DFT results

compound & symmetry & system & theory & result & lab value \\
\hline
BaRuZn3 & Imma & - & r²SCAN & unscreened plasma energy of free electrons 2.98 eV; least unscreened plasma energy over polarisations 2.67 eV; lowest plasmon 11.59 eV; plasmonic quality −ε1/ε2 at 633 nm 0.31; sunlight absorbed by an opaque piece 50 %; daylight through a 10 nm film 45 % & - \\
Y2MgNi3Ge4 & P-4m2 & - & r²SCAN & elastic constant (C11) 185 GPa; elastic constant (C12) 54.3 GPa; elastic constant (C13) 88.5 GPa; elastic constant (C33) 173 GPa; elastic constant (C44) 65.4 GPa; elastic constant (C66) 51.8 GPa & - \\
Fe3Al2Si3O12 & Ia-3d & - & r²SCANh & formation energy -2.67 eV per atom & formation enthalpy -5264.7 kJ/mol (almandine, 298 K) \\
LiMnO(AsO4) & P-1 & at 300 K & r²SCAN+U & cubic forces at classical thermal displacements percent of harmonic 15; four phonon percent of heat carrying phonons scattering 11; tunnelling percent of conductivity 8 & - \\